Simulation summary

HSE06 predicts that a complex of carbon at the oxygen position and scandium at the zirconium position in monoclinic zirconium dioxide (remark: shallow levels aren't counted) has a highest thermodynamically stable charge state of 5 e and a lowest stable charge state of -3 e.
PBEsol predicts that V6Ga2C (space group #71) has a lowest zone-centre optic mode frequency (negative when imaginary) of 85.58 cm^-1.
r2SCAN+rVV10 gives Mo3Cu (space group Cmmm) a volume of 15 Å³/atom.
r2SCAN+U gives Li2VSiO5 (space group P4/nmm) a shear elastic modulus of 68 GPa and a Young modulus of 169 GPa.
r²SCAN predicts that Ba3In2As3P (space group C2) (at 2 GPa) has a volume of 31 Å³/atom.
r2SCAN+U gives Tl2PuTa3O12 (space group #166) a ΔE_hull of 142 meV per atom and a mass per unit volume of 7.87 g/cm^3.
N12 predicts that Lu2CuO4 (space group #139) (on the lattice of Gd2CuO4) has a calculated band-gap energy of 0.0 eV.
r2SCAN+rVV10 predicts that AgCuIn2Se4 (space group #82) has a ΔE_hull of 4 meV per atom, an E_coh per atom of 3.44 eV atom⁻¹ and a mass per unit volume of 5.76 g/cm^3.
r²SCAN predicts that Sc2Ru5GeSi2 (space group #127) has a volume of 15 Å³/atom.
r²SCAN gives Al4TiO8 (space group C2/m) (at 300 K) a wavenumber below which modes carry 50% of the heat in a polycrystal with 100 nm grains of 179 cm^-1 and a wavenumber below which modes carry 90% of the heat in a polycrystal with 100 nm grains of 377 cm^-1.
r2SCAN+rVV10 predicts that BaAgSb (space group P-6m2) has a shear elastic modulus of 29.1 GPa, a Young modulus of 72.1 GPa, a Poisson ratio of 0.24, a mass per unit volume of 6.50 g/cm^3, an inverse volume compressibility of 43.8 GPa and a universal anisotropy factor AU of 0.31.
r2SCAN+U predicts that the (010) facet of Co3Cr4(PO4)6 (space group #2) (terminated by CrO3 over P) has a position of filled surface states above the valence band edge of 0.35 eV, an unoccupied surface-state position below the conduction band edge of 0.50 eV and an isotropic part of the surface stress tensor (positive for tension) of 1.5 N/m.